First-principles data

SrIn0.5Y1.5O4 (Pnma), random alloy | HSE | calculated E_g^SOC 4.89 eV